Simulation summary

Calculations on silicon-vacancy-assisted migration of silicon-site gallium in 3C-silicon carbide (doubly negative, unpaired electrons: 3) with HSE06 hybrid DFT (remark: The lowest form has the vacancy as far from the guest as the definition allows, so they may repel, and be kept together only by the definition; If the spin changes on the way, to 1 unpaired electrons, the barrier in r2SCAN could be as low as 3.69 eV; If the spin changes on the way, to 1 unpaired electrons, the barrier in HSE06 could be as low as 3.60 eV; this method missed its lab check) yield a migration barrier (in all three dimensions) of 3.88 eV.